Within r2SCAN meta-GGA, Ba2Mo3As3 [P-6m2] is found to have a ⟨V_Bader⟩(Ba) of 28.8 Å3, a ⟨V_Bader⟩(Mo) of 15.2 Å3 and a ⟨V_Bader⟩(As) of 30.3 Å3.
tetragonal Ag2SO4 [I-42m] was studied in r2SCAN meta-GGA, where its ⟨V_Bader⟩(Ag) equals 19.7 Å3, its ⟨V_Bader⟩(S) equals 3.5 Å3 and its ⟨V_Bader⟩(O) equals 14.9 Å3.